{"formula": "RuIr3Cu2B3", "sg": "Amm2", "xc": "DFT (r2SCAN)", "elastic constant C44 [GPa]": 98.2, "elastic constant C55 [GPa]": 113, "elastic constant C66 [GPa]": 117}
{"formula": "podlesnoite (BaCa2(CO3)2F2)", "xc": "DFT (r2SCAN)", "elastic constant C11 [GPa]": 129, "elastic constant C12 [GPa]": 35.2, "elastic constant C13 [GPa]": 59.4, "elastic constant C22 [GPa]": 86.7, "elastic constant C23 [GPa]": 39.6, "elastic constant C33 [GPa]": 130}